Calculated properties

With HISS, we obtain for WRu2 [P-1] a unit cell volume of 84.93 Å³ and a number of atoms in the cell of 6.